Simulation summary

Within PET-OMat-S (machine-learned potential), SrMgPdSi2 (F222, no. 22) is found to have a unit cell volume (Z = 4) of 400.8 Å³. MnReO5 (I-4, no. 82) was studied in r2SCAN, where its volume of the unit cell (Z = 8) equals 780.6 Å³. Within SOGGA, Sc6Ni2Ru3 (Immm, no. 71) is found to have a volume of the unit cell of 369.6 Å³ and a number of formula units Z of 2. Within PBEsol, VTi2SiC4 (P3m1, no. 156) is found to have a cell volume V of 94.36 Å³, a number of formula units Z of 1 and a volume per atom of 11.79 Å³. Within r2SCAN+rVV10, C34H22N4O8 (P-1, no. 2) is found to have a unit cell volume of 622.9 Å³ and a number of formula units Z of 1. MnO(OH) (manganese(III) oxide hydroxide) (Fdd2, no. 43) was studied in r2SCAN+U, where its cell volume (Z = 16) equals 544.6 Å³. Within r2SCAN, Na2Ca2Si5O13 (P-1) is found to have a volume of the unit cell (Z = 2) of 555.7 Å³. Al4TiO8 (C2/m) was studied in r2SCAN, where its unit cell volume equals 264.4 Å³ and its number of atoms in the cell equals 26. Pb2SnNbO6 (P4/mmm, no. 123) was studied in PET-OMat-S (machine-learned potential), where its volume of the unit cell (10 atoms) equals 141.5 Å³ and its volume per atom equals 14.15 Å³. perovskite potassium trifluoromagnesate (Pm-3m, no. 221) was studied in HSE06, where its conventional cell volume equals 64.12 Å³ and its number of atoms in the cell equals 5. Within PBE, B5AlSb6 (P3m1, no. 156) is found to have a cell volume V of 240.5 Å³ and a number of formula units Z of 1. Within Stillinger-Weber (force field), CdZnS2 (P-4m2, no. 115) is found to have a volume of the unit cell (4 atoms) of 88.63 Å³ and a volume per atom of 22.16 Å³. CuAgCdSiSe2Te2 (C2, no. 5) was studied in HSE06, where its volume of the conventional unit cell (16 atoms) equals 431.7 Å³. MgCdTe2 (Cm, no. 8) was studied in HSE06, where its unit-cell volume (16 atoms) equals 552.5 Å³. In2Al4P3As3 (P3m1, no. 156) was studied in r2SCAN+D4, where its unit cell volume equals 278.1 Å³, its number of atoms in the cell equals 12 and its volume per atom equals 23.17 Å³. Within r2SCAN, La2In (P6_3/mmc, no. 194) is found to have a conventional cell volume of 197.2 Å³ and a number of atoms in the cell of 6. Within SCAN, RuPt2Ni (P4/mmm, no. 123) is found to have a cell volume of 53.25 Å³ and a number of atoms in the cell of 4. Within r2SCAN+rVV10, CaNb2O6 (calcium metaniobate) (Pm-3, no. 200) is found to have a volume of the unit cell of 468.4 Å³ and a number of atoms in the cell of 36. S (elemental sulfur) (Pm-3m, no. 221) was studied in AM05, where its conventional cell volume equals 16.38 Å³ and its number of atoms in the cell equals 1. Within HSE12s, BaAlIn2Ge (Imm2, no. 44) is found to have a unit cell volume (Z = 2) of 268.5 Å³ and a volume per atom of 26.85 Å³. Within r2SCAN, Zr2Al (Cmmm, no. 65) is found to have a cell volume (30 atoms) of 616.2 Å³. Within MS2, Cu4(SO4)Te (P2_13, no. 198) is found to have a cell volume (Z = 4) of 539.2 Å³. cubic perovskite lanthanum gallium oxide was studied in HSE06, where its cell volume V (5 atoms) equals 58.11 Å³. Within r2SCAN+rVV10, Ba2LaYS4 (P2/m) is found to have a volume of the conventional unit cell of 215.8 Å³ and a number of atoms in the cell of 8.